DFT results

formula	space group	case	theory	remark	result	observed
(010) orthorhombic Ti3NiIr2GaAl2 surface	Amm2	top layer Al, then Ir and, on the other side, top layer TiNiGa, then Al	r²SCAN	-	mean specific surface energy 2.36 J/m2; mean surface stress (fxx + fyy)/2 (tension positive) 2.3 N/m	-
monoclinic RbNaRuO4	P2_1/m	-	r2SCAN shifted to the HSE06 gap	-	refractive index at 589 nm in a direction 11° from the b axis 1.88; refractive index (589 nm, 9° from c) 1.90; refractive index at 589 nm nearly parallel to a* 1.98	-
RbZn2(HPO4)(PO4)	P-1	C on O's site, site 2i at 0.43 0.7 0.55	HSE	-	E(+2/+1) - E_VBM 1.15 eV; E_CBM - E(+2/+1) 4.81 eV; E(+1/0) - E_VBM 3.23 eV; E_CBM - E(+1/0) 2.73 eV; E(0/-1) - E_VBM 4.08 eV; E_CBM - E(0/-1) 1.88 eV	-
In2PoSe2	I41md	-	r2SCAN+rVV10	-	E_hull 1 meV/atom; atomisation energy per atom 3.17 eV atom⁻¹; density 5.81 g/cm^3; E_form (SOC) -0.519 eV atom⁻¹	-
tetragonal Ba2Zn3SnGe4	P-4m2	-	r²SCAN	-	real dielectric function ε1(633 nm) 4.7; imaginary part of the relative permittivity at 633 nm 23	-
FePt4	I4/m	(121) surface, ending in FePt4 over FePt4	r²SCAN	-	surface energy γ 1.64 J/m2	-
monoclinic ZrTe2I2	C2/m	-	r2SCAN+rVV10	-	theoretical smallest direct band-gap energy Eg,dir 0.79 eV; theoretical band gap including spin-orbit coupling 0.60 eV	-
Mg2Zr5O12	P-1	-	r²SCAN	-	volume per atom 11.7 Å³ per atom	-
tetragonal Zr2Nb2Pt	I4/mmm	-	r²SCAN	-	bulk elastic modulus 157 GPa	-
VAl10	Fd-3m	-	r²SCAN	-	shear modulus μ 52.0 GPa; elastic modulus (E) 132 GPa; Poisson ratio 0.27; density 2.89 g/cm^3; bulk modulus (K) 96.1 GPa; universal anisotropy index A^U 0.81	density 2.79 g/cm³ (pycnometric)
monoclinic C5H10N2O	Cc	-	r²SCAN	-	non-SOC r2SCAN band gap 4.69 eV	-
orthorhombic tin monoxide (SnO)	Pca2_1	(010) surface, top layer Sn, then O	r2SCAN+rVV10	-	energy per unit area to cleave the crystal 25.0 meV/Å^2; mean tensile surface stress (τ11 + τ22)/2 -0.1 N/m	-
cubic LiMg2Ga	Fm-3m	-	r²SCAN	-	−ΔE for reaction with Mg(s) 0.00 eV per Mg atom; first-stage gravimetric Mg uptake capacity 0.0 %	-
cubic Ba2Si5O12	P2_13	-	r2SCAN0	-	theoretical smallest direct band-gap energy Eg,dir 7.92 eV; theoretical band gap including spin-orbit coupling 7.91 eV; density 4.67 g/cm^3; formation energy with respect to competing phases 99 meV/atom	-
trigonal K2ThSb2O6	P-3m1	-	r2SCAN+rVV10	-	theoretical band gap Eg 3.63 eV	-
monoclinic SrCa2(TeO3)3	P2_1	-	r²SCAN	-	effective mass of electrons 2.70 mₑ	-
Al–Bi–O glass (22.8 at.% Al, 17.2 at.% Bi and 60 at.% O)	-	-	r2SCAN+rVV10	a learned potential made the glass	density 6.142 g/cm^3; elastic modulus (E) 83.505 GPa; average cation coordination number 4.729; mean bond length ⟨d⟩ 2.040 Å; formation energy E_f -2.403 eV atom⁻¹	-
AlS	C2/m	-	r2SCAN + SOC	-	VB spin splitting 0.00 meV; linear spin-splitting coefficient for holes 0.00 eV Å; spin splitting of the conduction band 0.00 meV; spin-splitting coefficient α for conduction electrons 0.00 eV Å	-
rhombohedral Bi3SbS2Te4	R3m	-1.2% (0001) biaxial strain	MACE-MPA-0+D3(BJ) (machine-learned potential)	-	energy difference ΔE with respect to the unstrained lattice 1.706 meV/atom; average of the two in-plane principal stresses (tension taken as positive) -0.757 GPa	-
orthorhombic ScPt3In2	Cmmm	-	r²SCAN	-	ρ × λ (worst axis) 55.7 ×10⁻¹⁶ Ω m²	-
rhombohedral rhodium trifluoride (RhF3)	R-3c	point defect Li_i, under the most favorable growth conditions for the defect	r2SCAN with HSE06 band edges	further charges may be stable	formation energy ΔEf with the Fermi level at the center of the bandgap 0.70 eV	-
orthorhombic Ba2Ga3Sn	Pmm2	-	r²SCAN	metallic, and in good metals electrons carry most of the heat	bulk modulus divided by modulus of rigidity 1.25; longitudinal sound velocity 3.97 km s⁻¹; shear wave velocity 2.47 km s⁻¹; average sound velocity 2.72 km s⁻¹; Debye temperature (ΘD) 260 K; minimal lattice thermal conductivity (k_min) 0.51 W m-1 K-1	-
Hf2GaC	R-3m	-	PET-MAD-S 1.6 (machine-learned potential)	-	elastic constant C44 73.16 GPa; ν_VRH 0.218; polycrystalline longitudinal elastic wave velocity vl 4.844 km s⁻¹; polycrystalline transverse sound velocity 2.910 km s⁻¹; θD^el 378.7 K	-
monoclinic InVSbO6	C2/c	-	r2SCAN+U	-	average Bader volume per In atom 11.9 Å^3; average Bader volume per V atom 6.8 Å^3; average Bader volume per Sb atom 8.9 Å^3; average Bader volume per O atom 12.7 Å^3	-
trigonal Ba2NiZn3Si2	P3m1	-	r2SCAN+rVV10	-	ΔEf -0.28 eV atom⁻¹	-
monoclinic BaMgNiF7	P2_1/c	-	r2SCAN+U	-	effective mass mn* for electrons 3° away from [101] 5.7 mₑ; electron effective mass along the b axis 10 mₑ; electron effective mass along a direction 26° from [100] 34 mₑ	-
trigonal Ag2InAlO4	P-3m1	point defect Si_Al, atomic chemical potentials pinned by the products of host decomposition	r2SCAN with HSE06 band edges	further charges may be stable	formation energy (charge 0, Fermi level at VBM) 2.62 eV	-
orthorhombic AgCuHgGeSe4	Ama2	+2.4% axial strain along [100] at fixed cross-section	WC	-	N(E) within ~0.4 eV of EF 0.437 states/eV per atom	-
tetragonal hafnium oxide (HfO2)	P4_2/nmc	point defect Hf_i, under the most favorable growth conditions for the defect	r2SCAN with HSE06 band edges	further charges may be stable	formation energy (charge +4, Fermi level at VBM) -12.86 eV; formation energy (charge +3, Fermi level at VBM) -8.63 eV; formation energy (charge +2, Fermi level at VBM) -4.40 eV; formation energy (charge +1, Fermi level at VBM) 0.25 eV; formation energy (charge 0, Fermi level at VBM) 4.93 eV	-
tetragonal Si7C	P-4m2	+1% (001) biaxial strain	HSE	doubtful	theoretical lowest direct band-gap energy E_dir 0.357 eV	-
(110) tetragonal Ta3TiVC5 surface	I4mm	thickness t = 8.7 Å	OFR2	-	N(E) within ~0.2 eV of EF 0.391 states/eV per atom	-
Ba3Ag4Au2	C2/m	(010) surface, ending in Ba3Ag4Au2 over Ba3Ag4Au2	r²SCAN	-	Δz of surface Ba (positive away from the slab center) -0.20 Å; Δz of surface Ag (positive away from the slab center) 0.02 Å; Δz of surface Au (positive away from the slab center) -0.10 Å	-